r2SCAN shifted to the HSE06 gap predicts that Ag$_3$PtF$_7$ (silver platinum fluoride) (No. 8) has a refractive index at 589 nm (along b) of 1.91, a refractive index at 589 nm (at 24° from a) of 1.92 and a refractive index at 589 nm (at 52° from c) of 1.99. r2SCAN shifted to the HSE06 gap gives Zn$_2$NCl (No. 122) a refractive index at 589 nm (across c) of 2.16 and a refractive index at 589 nm (along c) of 2.10. r2SCAN+rVV10 shifted to the HSE06 gap gives C$_{19}$H$_{15}$NO$_2$ (No. 2) a refractive index at 589 nm (at 34° from c) of 1.76, a refractive index at 589 nm (at 29° from a) of 1.99 and a refractive index at 589 nm (at 25° from b) of 2.07. r2SCAN+U+rVV10 shifted to the HSE06 gap gives NiSnBr$_6$ (nickel tin bromide) (No. 163) a refractive index at 589 nm (across c) of 2.22 and a refractive index at 589 nm (along c) of 2.17.